Computed values

At the r2SCAN level, the Sc-Pt-In compound Sc2Pt2In (space group P4/mbm) shows a single-crystal elastic constant C11 of 188 GPa, a single-crystal elastic constant C12 of 106 GPa, a single-crystal elastic constant C13 of 99.3 GPa, a single-crystal elastic constant C33 of 155 GPa, a single-crystal elastic constant C44 of 48.2 GPa and a single-crystal elastic constant C66 of 50.8 GPa. According to r2SCAN, the Yb-Pd-In compound YbPdIn (space group P-62m) has a single-crystal elastic constant C11 of 115 GPa, a single-crystal elastic constant C12 of 64.8 GPa, a single-crystal elastic constant C13 of 68.0 GPa, a single-crystal elastic constant C33 of 88.3 GPa and a single-crystal elastic constant C44 of 39.7 GPa. At the r2SCAN level, the Ti-Co-Zn compound Ti3Co4Zn (space group R-3m) shows a single-crystal elastic constant C11 of 300 GPa, a single-crystal elastic constant C12 of 106 GPa, a single-crystal elastic constant C13 of 97.3 GPa, a single-crystal elastic constant C33 of 302 GPa, a single-crystal elastic constant C44 of 86.0 GPa and a single-crystal elastic constant C14 of -13.7 GPa. According to r2SCAN, the Sc-Ag-Ga compound ScAgGa (space group P-6m2) has a single-crystal elastic constant C11 of 190 GPa, a single-crystal elastic constant C12 of 66.7 GPa, a single-crystal elastic constant C13 of 57.1 GPa, a single-crystal elastic constant C33 of 118 GPa and a single-crystal elastic constant C44 of 43.4 GPa. According to r2SCAN, palladium telluride (Pd4Te) (space group P-421c) has a single-crystal elastic constant C11 of 176 GPa, a single-crystal elastic constant C12 of 117 GPa, a single-crystal elastic constant C13 of 131 GPa, a single-crystal elastic constant C33 of 149 GPa, a single-crystal elastic constant C44 of 33.3 GPa and a single-crystal elastic constant C66 of 43.4 GPa. At the r2SCAN+rVV10 level, In2(BF4)F (space group Cm) shows a single-crystal elastic constant C11 of 93.7 GPa, a single-crystal elastic constant C12 of 12.3 GPa, a single-crystal elastic constant C13 of 0.1 GPa, a single-crystal elastic constant C22 of 41.2 GPa, a single-crystal elastic constant C23 of 24.7 GPa and a single-crystal elastic constant C33 of 57.9 GPa. At the r2SCAN level, manganese cobalt germanide (MnCoGe4) (space group I4/m) shows a single-crystal elastic constant C11 of 222 GPa, a single-crystal elastic constant C12 of 28.4 GPa, a single-crystal elastic constant C13 of 50.8 GPa, a single-crystal elastic constant C33 of 192 GPa, a single-crystal elastic constant C44 of 38.4 GPa and a single-crystal elastic constant C66 of 75.9 GPa. At the r2SCAN level, NaMg(SO4)F·2H2O (space group P21/m) shows a single-crystal elastic constant C44 of 24.0 GPa, a single-crystal elastic constant C55 of 23.6 GPa, a single-crystal elastic constant C66 of 29.5 GPa, a single-crystal elastic constant C15 of -11.7 GPa, a single-crystal elastic constant C25 of -9.2 GPa and a single-crystal elastic constant C35 of -10.0 GPa. At the r2SCAN level, IrPdPt (space group P3m1) shows a single-crystal elastic constant C11 of 427 GPa, a single-crystal elastic constant C12 of 218 GPa, a single-crystal elastic constant C13 of 187 GPa, a single-crystal elastic constant C33 of 437 GPa, a single-crystal elastic constant C44 of 97.3 GPa and a single-crystal elastic constant C14 of -27.5 GPa. According to r2SCAN, Ca2AsPO7 (space group Cm) has a single-crystal elastic constant C11 of 161 GPa, a single-crystal elastic constant C12 of 42.7 GPa, a single-crystal elastic constant C13 of 59.0 GPa, a single-crystal elastic constant C22 of 130 GPa, a single-crystal elastic constant C23 of 80.6 GPa and a single-crystal elastic constant C33 of 127 GPa. At the r2SCAN level, the V-Ru-Ir compound V2RuIr (space group P21/m) shows a single-crystal elastic constant C44 of 118 GPa, a single-crystal elastic constant C55 of 91.7 GPa, a single-crystal elastic constant C66 of 112 GPa and a single-crystal elastic constant C15 of 12.9 GPa. At the r2SCAN level, the Ca-Pd-Ga compound Ca2Pd3Ga2 (space group C2/m) shows a single-crystal elastic constant C44 of 43.7 GPa, a single-crystal elastic constant C55 of 22.0 GPa, a single-crystal elastic constant C66 of 31.4 GPa, a single-crystal elastic constant C15 of -0.3 GPa, a single-crystal elastic constant C25 of 1.0 GPa and a single-crystal elastic constant C35 of 10.5 GPa. According to r2SCAN+U, barium yttrium iron oxide (Ba4YFe3O12) (space group P-1) has a single-crystal elastic constant C45 of -2.0 GPa, a single-crystal elastic constant C46 of -0.5 GPa and a single-crystal elastic constant C56 of 4.4 GPa. At the r2SCAN+U level, CoFeGe2O6 (space group C2/c) shows a single-crystal elastic constant C11 of 223 GPa, a single-crystal elastic constant C12 of 93.6 GPa, a single-crystal elastic constant C13 of 91.6 GPa, a single-crystal elastic constant C22 of 197 GPa, a single-crystal elastic constant C23 of 108 GPa and a single-crystal elastic constant C33 of 251 GPa. At the r2SCAN level, ruthenium zinc silicide (Ru2ZnSi) (space group Cmcm) shows a single-crystal elastic constant C44 of 128 GPa, a single-crystal elastic constant C55 of 125 GPa and a single-crystal elastic constant C66 of 75.4 GPa. At the r2SCAN+rVV10 and r2SCAN level, TiGeTe4 (space group Cmc21) shows a single-crystal elastic constant C11 of 93.0 GPa, a single-crystal elastic constant C12 of 14.5 GPa, a single-crystal elastic constant C13 of 15.7 GPa, a single-crystal elastic constant C22 of 30.6 GPa, a single-crystal elastic constant C23 of 15.1 GPa and a single-crystal elastic constant C33 of 80.7 GPa. At the r2SCAN level, the Ca-Y-Ir-Ga compound CaYIr2Ga (space group Imm2) shows a single-crystal elastic constant C11 of 190 GPa, a single-crystal elastic constant C12 of 116 GPa, a single-crystal elastic constant C13 of 77.8 GPa, a single-crystal elastic constant C22 of 229 GPa, a single-crystal elastic constant C23 of 58.7 GPa and a single-crystal elastic constant C33 of 154 GPa. According to r2SCAN, the Mg-Ir compound Mg2Ir (space group I4/mmm) has a single-crystal elastic constant C11 of 179 GPa, a single-crystal elastic constant C12 of 84.9 GPa, a single-crystal elastic constant C13 of 67.4 GPa, a single-crystal elastic constant C33 of 72.7 GPa, a single-crystal elastic constant C44 of 82.3 GPa and a single-crystal elastic constant C66 of 95.7 GPa. According to r2SCAN+rVV10, C26H38CuN4O8 (space group P1) has a single-crystal elastic constant C24 of 0.1 GPa, a single-crystal elastic constant C25 of -0.3 GPa, a single-crystal elastic constant C26 of -0.6 GPa, a single-crystal elastic constant C34 of 0.1 GPa, a single-crystal elastic constant C35 of 2.8 GPa and a single-crystal elastic constant C36 of -0.7 GPa. According to r2SCAN+rVV10, yttrium scandium antimonide (Y2ScSb3) (space group C2/m) has a single-crystal elastic constant C44 of 55.7 GPa, a single-crystal elastic constant C55 of 55.5 GPa, a single-crystal elastic constant C66 of 41.5 GPa, a single-crystal elastic constant C15 of -19.9 GPa, a single-crystal elastic constant C25 of 19.8 GPa and a single-crystal elastic constant C35 of -0.1 GPa. At the r2SCAN level, Cs2GeP4O13 (space group P-1) shows a single-crystal elastic constant C11 of 101 GPa, a single-crystal elastic constant C12 of 18.9 GPa, a single-crystal elastic constant C13 of 22.3 GPa, a single-crystal elastic constant C22 of 79.7 GPa, a single-crystal elastic constant C23 of 6.7 GPa and a single-crystal elastic constant C33 of 49.9 GPa. According to r2SCAN+U, tungsten oxide (WO2) (space group Fm-3m) has a single-crystal elastic constant C11 of 635 GPa, a single-crystal elastic constant C12 of 142 GPa and a single-crystal elastic constant C44 of 159 GPa. According to r2SCAN, EuC2 (space group C2/c) has a single-crystal elastic constant C11 of 95.5 GPa, a single-crystal elastic constant C12 of 27.9 GPa, a single-crystal elastic constant C13 of 23.4 GPa, a single-crystal elastic constant C22 of 88.0 GPa, a single-crystal elastic constant C23 of 53.8 GPa and a single-crystal elastic constant C33 of 80.4 GPa. According to r2SCAN, Ba3Zn2Si4 (space group C2/m) has a single-crystal elastic constant C11 of 96.2 GPa, a single-crystal elastic constant C12 of 27.6 GPa, a single-crystal elastic constant C13 of 28.5 GPa, a single-crystal elastic constant C22 of 112 GPa, a single-crystal elastic constant C23 of 25.2 GPa and a single-crystal elastic constant C33 of 110 GPa. At the r2SCAN level, Ti2InSn (space group P4/mmm) shows a single-crystal elastic constant C11 of 142 GPa, a single-crystal elastic constant C12 of 80.8 GPa, a single-crystal elastic constant C13 of 59.6 GPa, a single-crystal elastic constant C33 of 147 GPa, a single-crystal elastic constant C44 of 72.2 GPa and a single-crystal elastic constant C66 of 74.7 GPa. According to r2SCAN+rVV10, zinc tin arsenide (Zn2SnAs3) (space group Cc) has a single-crystal elastic constant C11 of 101 GPa, a single-crystal elastic constant C12 of 48.7 GPa, a single-crystal elastic constant C13 of 45.9 GPa, a single-crystal elastic constant C22 of 97.7 GPa, a single-crystal elastic constant C23 of 47.0 GPa and a single-crystal elastic constant C33 of 103 GPa. At the r2SCAN level, the Mg-Co-In compound MgCo2In5 (space group P42/m) shows a single-crystal elastic constant C16 of 4.4 GPa. According to r2SCAN, Ta2Ru3Sn2 (space group R3m) has a single-crystal elastic constant C11 of 359 GPa, a single-crystal elastic constant C12 of 153 GPa, a single-crystal elastic constant C13 of 140 GPa, a single-crystal elastic constant C33 of 350 GPa, a single-crystal elastic constant C44 of 95.9 GPa and a single-crystal elastic constant C14 of 1.3 GPa. At the r2SCAN level, zirconium manganese nitride (Zr3MnN) (space group Cmcm) shows a single-crystal elastic constant C44 of 81.2 GPa, a single-crystal elastic constant C55 of 75.5 GPa and a single-crystal elastic constant C66 of 81.9 GPa. At the r2SCAN level, chromium rhodium carbide (Cr2Rh2C) (space group R-3m) shows a single-crystal elastic constant C11 of 439 GPa, a single-crystal elastic constant C12 of 106 GPa, a single-crystal elastic constant C13 of 131 GPa, a single-crystal elastic constant C33 of 494 GPa, a single-crystal elastic constant C44 of 118 GPa and a single-crystal elastic constant C14 of 14.9 GPa. According to r2SCAN, the La-Sc-In compound La6ScIn (space group P4/mmm) has a single-crystal elastic constant C11 of 48.8 GPa, a single-crystal elastic constant C12 of 21.9 GPa, a single-crystal elastic constant C13 of 22.1 GPa, a single-crystal elastic constant C33 of 52.3 GPa, a single-crystal elastic constant C44 of 22.3 GPa and a single-crystal elastic constant C66 of 23.9 GPa. At the r2SCAN+rVV10 level, ordered CuAlTe1.5S0.5 (space group C2) shows a single-crystal elastic constant C11 of 105 GPa, a single-crystal elastic constant C12 of 52.2 GPa, a single-crystal elastic constant C13 of 40.1 GPa, a single-crystal elastic constant C22 of 87.6 GPa, a single-crystal elastic constant C23 of 52.2 GPa and a single-crystal elastic constant C33 of 103 GPa.